r²SCAN+rVV10 gives CsSnVO4 [P-3m1] a theoretical VBM–CBM gap of 3.19 eV.